{"formula": "Sr16SbSi7O32", "sg": "P1, No. 1", "xc": "r²SCAN0", "unit cell volume (Z = 1) [Å³]": 791.8}
{"formula": "CuFeRh2O5", "sg": "P-6m2, No. 187", "xc": "r²SCANh", "unit cell volume (9 atoms) [Å³]": 100.5}
{"formula": "NpCoB4", "sg": "Pbam", "xc": "DFT-PBEsol", "volume of the conventional unit cell [Å³]": 219.1, "number of atoms in the cell": 24, "volume per atom [Å³]": 9.130}
{"formula": "LaRhGe", "sg": "I41md", "xc": "SevenNet-l3i5 (machine-learned potential)", "volume of the unit cell [Å³]": 276.1, "number of atoms in the cell": 12}
{"formula": "YPt7Bi2P2", "sg": "I4/mmm, No. 139", "xc": "DFT-r2SCAN", "conventional cell volume [Å³]": 469.7, "number of atoms in the cell": 24, "volume per atom [Å³]": 19.57}
{"formula": "MoCo4Al5", "sg": "P4/mmm", "xc": "DFT-PBEsol", "cell volume V [Å³]": 119.7, "number of atoms in the cell": 10}
{"formula": "ScIn3N4", "sg": "Pm-3m", "xc": "MS2", "cell volume [Å³]": 98.63, "number of formula units Z": 1}
{"formula": "TaRu4CN4", "sg": "P3m1, No. 156", "xc": "SevenNet-0 (machine-learned potential)", "volume of the conventional unit cell [Å³]": 124.2, "number of formula units Z": 1}
{"formula": "Ti5Mo4Al", "sg": "P4/mmm, No. 123", "xc": "DFT-HSE06", "cell volume (10 atoms) [Å³]": 157.8}
{"formula": "V9GaGeSi", "sg": "Pmm2, No. 25", "xc": "DFT-r2SCAN", "cell volume V [Å³]": 316.1, "number of atoms in the cell": 24}
{"formula": "GeSiCSn", "sg": "Pmm2", "xc": "DFT-PBEsol", "unit cell volume (4 atoms) [Å³]": 71.79, "volume per atom [Å³]": 17.95}
{"formula": "r-boron monosulfide", "xc": "optB88-vdW", "volume of the conventional unit cell (hexagonal axes) [Å³]": 165.4, "number of formula units Z": 6}